Compound  Symmetry  Functional  Energy above hull [meV/atom]  States at Fermi level [per eV per atom]  Unenhanced Sommerfeld coefficient [mJ/(mol K²)]  Density [g/cm³]
Ba2MoO4  Immm  r2SCAN+U  14  0.11  1.82  6.52